formula; space group; functional; heat capacity at constant pressure at 300 K by PBEsol [J/(mol K)]
Ga3Si5P2; R3m; PBEsol, quasi-harmonic to first order, at constant pressure, with the electrons' part, if any; 212